{"compound": "Ag2CuPSe4", "space_group": "I-4, no. 82", "method": "r²SCAN with spin–orbit coupling", "remark": "The undoped crystal's own electrons and holes change the coefficient by 10 μV/K or more up to 10¹⁸ per cm³ at 600 K and up to 10¹⁹ at 900 K, and the second set's often at heavier doping and lower temperature too. Those values, of which some even have their sign reversed, hang on the gap, and on giving electrons and holes the same relaxation time. r2SCAN usually makes a gap too narrow. HSE06 gives these bands a gap of 1.22 eV", "intrinsic thermopower at 600 K with a scattering rate proportional to the density of states [μV/K]": -422, "intrinsic thermopower at 900 K with a scattering rate proportional to the density of states [μV/K]": -254}
{"compound": "Cu2CdSiTe2S2", "space_group": "C2", "method": "HSE06 with spin–orbit coupling", "S (undoped, 900 K) [μV/K]": -474}
{"compound": "PdRhSnZr", "space_group": "F-43m, no. 216", "method": "r²SCAN", "plasma energy ħω_p [eV]": 3.74, "rms electron group velocity at EF [×10⁵ m/s]": 3.86, "figure of merit ρ0λ [×10⁻¹⁶ Ω m²]": 14.1}
{"compound": "Rb3Sc2Cl9", "space_group": "R-3c", "system": "at 300 K", "method": "r²SCAN+rVV10", "κL,a [W/m·K]": 0.45, "lattice contribution to the b-axis thermal conductivity [W/m·K]": 0.45, "lattice thermal conductivity κl in the c direction [W/m·K]": 0.61}
{"compound": "MgCd2Zn2O5", "space_group": "R3m", "method": "HISS", "computed smallest direct gap [eV]": 2.619, "hole effective mass mh* harmonically averaged over directions [m_e]": 1.013, "Voigt–Reuss–Hill shear modulus [GPa]": 35.53, "modulus of elasticity (Hill average) [GPa]": 97.62, "C11 [GPa]": 183.8, "C12 [GPa]": 93.96}
{"compound": "MgCdZnO3", "space_group": "Cm", "method": "GGA-PBEsol", "remark": "doubtful", "hole effective mass mh* harmonically averaged over directions [m_e]": 0.539}
{"compound": "Tl2Se (thallium(I) selenide)", "space_group": "P-3m1, no. 164", "system": "constrained to the In2Se lattice", "method": "MACE-MPA-0 (machine-learned potential)", "bulk modulus [GPa]": 37}
{"compound": "BiTlF6", "space_group": "Fm-3m", "system": "+1.2% uniaxial strain along [001]", "method": "r²SCAN", "remark": "doubtful", "hole effective mass mh* harmonically averaged over directions [m_e]": 0.746}
{"compound": "Zr4C3N", "space_group": "R-3m", "method": "r²SCAN", "width of the spectral range with hyperbolic behavior [eV]": 0.00, "metric chroma (C*)": 5, "L*": 67, "a* (CIE 1976 L*a*b*)": -5, "b* (yellowness/blueness)": -2, "minimum plasma energy over polarizations [eV]": 3.25}
{"compound": "Al3Au2Ba", "space_group": "P6/mmm, no. 191", "method": "HSE", "remark": "doubtful: it includes the strain energy of another functional's geometry", "ΔEf [eV per atom]": -0.51}
{"compound": "amorphous SnO2", "system": "Sn vacancy, mean over sites", "method": "HSE", "remark": "this method missed its lab check; a learned potential made the glass; only 3 of 6 sites gave a value", "vertical defect level above Ev, charge state -4 to -3 [eV]": 1.10, "EC − Et, vertical transition -4 → -3 [eV]": 1.29}
{"compound": "Al2Ca3O12Si3", "space_group": "Ia-3d, no. 230", "system": "substitutional Li on the Ca site, at the allowed chemical potentials that minimize its formation energy", "method": "r²SCAN with HSE06 band edges", "remark": "further charges may be stable", "defect formation energy at mid-gap [eV]": -0.07}